DFT results

* Sr4NiRh2C5 [C2/m]: r²SCAN mean Bader charge (Sr) 1.43 e, mean Bader charge (Ni) 0.01 e, mean Bader charge (Rh) -0.57 e, mean Bader charge (C) -0.92 e
* Rb3ZrS3 [C2/m]: r²SCAN with spin–orbit coupling valence spin splitting 0.00 meV, valence spin splitting coefficient α 0.00 eV Å, conduction spin splitting 0.00 meV, conduction spin splitting coefficient α 0.00 eV Å